## CaAg2Se2O6 (C2/m)
r2SCAN results
remark: elastically unstable
elastic constant (C44): -1.3 GPa
elastic constant (C55): 32.8 GPa
elastic constant (C66): 9.6 GPa
elastic constant (C15): 32.6 GPa
elastic constant (C25): -1.9 GPa
elastic constant (C35): -1.1 GPa

## GaInZnO4 (R3m)
r2SCAN results
elastic constant (C11): 267 GPa
elastic constant (C12): 148 GPa
elastic constant (C13): 131 GPa
elastic constant (C33): 273 GPa
elastic constant (C44): 64.6 GPa
elastic constant (C14): -8.7 GPa